{"compound": "Co5Si", "space_group": "P4/mmm", "method": "r2SCAN with spin–orbit coupling", "μ₀M_spin [T]": 1.40}
{"compound": "Ni3Cu", "space_group": "Cmmm", "method": "r2SCAN with spin–orbit coupling", "μ₀M_spin [T]": 0.51}
{"compound": "KBaVF6", "space_group": "P3m1", "method": "r2SCAN with spin–orbit coupling", "μ₀M_spin [T]": 0.18}
{"compound": "Mn3C2", "space_group": "R-3c", "method": "r2SCAN with spin–orbit coupling", "μ₀M_spin [T]": 1.66}